Computed values

LiZrAu4 [F-43m] was studied in MS0, where its electronic DOS in a window of about ±0.4 eV centered on the Fermi energy equals 0.504 states/eV per atom.